{"compound": "Sb2OSeS", "space_group": "C2/m", "method": "HSE06+D3", "volume of the conventional unit cell [Å³]": 429.6, "number of atoms in the cell": 20}
{"compound": "zirconium titanium oxide (Zr3TiO8)", "space_group": "#25", "method": "r²SCAN", "volume of the conventional unit cell (12 atoms) [Å³]": 132.1, "volume per atom [Å³]": 11.01}
{"compound": "Ga2AlNP2", "space_group": "#119", "method": "GGA-PBEsol", "volume of the conventional unit cell (Z = 2) [Å³]": 203.2}
{"compound": "zinc tin oxide (ZnSn3O4)", "space_group": "#99", "method": "DFT-LDA", "volume of the conventional unit cell [Å³]": 131.5, "number of atoms in the cell": 8, "volume per atom [Å³]": 16.43}
{"compound": "intermetallic Co2AgAl", "space_group": "#123", "method": "GGA-PBEsol", "volume of the conventional unit cell [Å³]": 50.23, "number of formula units Z": 1}
{"compound": "intermetallic W2MoPt", "space_group": "#123", "method": "PET-MAD-S 1.6 (machine-learned potential)", "volume of the conventional unit cell (4 atoms) [Å³]": 62.13, "volume per atom [Å³]": 15.53}
{"compound": "KTaO3", "space_group": "Pm-3m", "method": "r2SCANh", "volume of the conventional unit cell [Å³]": 63.10, "number of atoms in the cell": 5}
{"compound": "ScMoN3", "space_group": "Ama2", "method": "r²SCAN", "volume of the conventional unit cell (Z = 4) [Å³]": 261.7}
{"compound": "Ba5Y3Zn3TaO15", "space_group": "P63mc", "method": "r²SCAN", "volume of the conventional unit cell (Z = 2) [Å³]": 805.1}
{"compound": "Al2SiS", "space_group": "#122", "method": "HSE", "volume of the conventional unit cell [Å³]": 346.2, "number of formula units Z": 4}
{"compound": "aluminum gallium oxide (Al3GaO4)", "space_group": "#5", "method": "HSE", "volume of the conventional unit cell [Å³]": 205.3, "number of atoms in the cell": 16, "volume per atom [Å³]": 12.83}
{"compound": "intermetallic Ag3Sn", "space_group": "#221", "method": "DFT-LDA", "volume of the conventional unit cell (Z = 1) [Å³]": 70.26}
{"compound": "yttrium scandium iron antimonide (Y3Sc3FeSb2)", "space_group": "#38", "method": "GGA-PBEsol", "volume of the conventional unit cell (18 atoms) [Å³]": 422.2}
{"compound": "CoNi4Si10", "space_group": "R-3m", "method": "GGA-PBEsol", "volume of the conventional unit cell (hexagonal axes, Z = 3) [Å³]": 578.5, "volume per atom [Å³]": 12.86}
{"compound": "copper bismuth oxide (CuBiO3)", "space_group": "#167", "method": "WC", "volume of the conventional unit cell (hexagonal axes) [Å³]": 398.3, "number of formula units Z": 6, "volume per atom [Å³]": 13.28}
{"compound": "lanthanum niobium nickel silicide (LaNbNi2Si2)", "space_group": "#187", "method": "r²SCAN", "volume of the conventional unit cell [Å³]": 101.5, "number of atoms in the cell": 6}